First-principles data

With PBEsol, we obtain for tetragonal Y₆Co₄NiPd [I4/mmm, no. 139] (uniaxially strained by -1.2% along [100]) an average DOS within approximately ±0.4 eV of the Fermi level of 0.619 states/eV per atom, a spin polarisation in the vicinity of the Fermi level of -5.17 %, a largest single-site spin moment (m_max) of 0.671 Bohr magnetons, an E(ε) − E(0) of 0.959 meV/atom and a uniaxial stress (tension positive) of -1.134 GPa.
With PBEsol, we obtain for Mn3Pt4Ni [Cmmm] (+2.4% uniaxial strain along [100]) an average DOS within approximately ±0.4 eV of the Fermi level of 0.891 states/eV per atom, a largest single-site spin moment (m_max) of 3.493 Bohr magnetons, an E(ε) − E(0) of 4.748 meV/atom and a uniaxial stress (tension positive) of 4.784 GPa.
Calculations on monoclinic LaY₄Ta₂O₁₂ [Cm, no. 8] with PBEsol (remark: doubtful: a missing or small moment may come from starting with too little spin, or none) yield an average DOS within approximately ±0.4 eV of the Fermi level of 0.074 states/eV per atom.
Calculations on orthorhombic Zr₃HfTi₂GeSi₂ [Amm2, no. 38] with r2SCAN yield an average DOS within approximately ±0.4 eV of the Fermi level of 0.624 states/eV per atom and a formation energy referenced to the P6̄2m phases of Zr₃Ti₃GeSi₂ and Zr₃Hf₃GeSi₂ of 6.136 meV/atom.
Calculations on Zn substituting for Fe in ZrFeCo4 [F-43m] (1 in 4) with HSE06 yield an average DOS within approximately ±0.4 eV of the Fermi level of 0.410 states/eV per atom, a spin polarisation in the vicinity of the Fermi level of -23.09 %, a net spin magnetisation per cell of 34.7 Bohr magnetons and a largest single-site spin moment (m_max) of 3.417 Bohr magnetons.
Calculations on a neutral Si vacancy (site 2 of 5) in monoclinic SnSi₅C₄Ge₂ [Pm, no. 6] (periodic cell with 24 atoms) with LDA (remark: doubtful) yield an average DOS within approximately ±0.4 eV of the Fermi level of 0.146 states/eV per atom.
Calculations on CoIrF6 [R-3] with r2SCAN yield an average DOS within approximately ±0.4 eV of the Fermi level of 0.562 states/eV per atom, a spin polarisation in the vicinity of the Fermi level of -72.51 % and a largest single-site spin moment (m_max) of 2.907 Bohr magnetons.
With WC, we obtain for rhombohedral CaHfSb₂ [R3̄m, no. 166] an average DOS within approximately ±0.4 eV of the Fermi level of 0.262 states/eV per atom.